DFT results

| crystal | space group | system | functional | remark | result |
|---|---|---|---|---|---|
| P21/c HfO2(11-1) on I4/mmm Na2HgO2(001) | - | - | r2SCAN+rVV10 | - | work of separation 0.78 J/m2; shortest interatomic distance across the interface 2.12 Å; interface dipole potential 2.19 eV |
| Hf2MnAl3 | R-3m | - | DFT-r2SCAN | - | elastic shear modulus 99 GPa; Young's modulus E 233 GPa |
| Zr2TiMg3 | P4/mmm | - | SevenNet-l3i5 (machine-learned potential) | doubtful: it relaxed to a cell whose proportions differ from the given one's by over 8% | single-crystal elastic constant C11 72.13 GPa; single-crystal elastic constant C12 84.01 GPa; single-crystal elastic constant C13 67.82 GPa; single-crystal elastic constant C33 90.57 GPa; single-crystal elastic constant C44 48.63 GPa |
| KNaS | P6_3/mmc | - | MN15-L | - | average electron effective mass 0.33 mₑ |
| Cs4RbCuO2Te | P4/mmm | +1.12% shear, axes [110] and [001] | SevenNet-0 (machine-learned potential) | - | lowest optical-branch frequency at the BZ center (negative for an imaginary mode) 30.00 cm^-1 |
| Cd3HgZn2Te6 | P3m1 | - | SevenNet-0+D3(BJ) (machine-learned potential) | - | mean atomic volume 32.4 Å3/atom |
| Ag2GeS3 | Cmc2_1 | (100) face | DFT-r2SCAN | - | surface ionization potential (IP) 5.90 eV |
| CoTcF6 | R-3 | - | r2SCAN+U | - | local magnetic moment on Co 2.64 Bohr magnetons; local magnetic moment on Tc -1.72 Bohr magnetons; local magnetic moment on F -0.04 Bohr magnetons |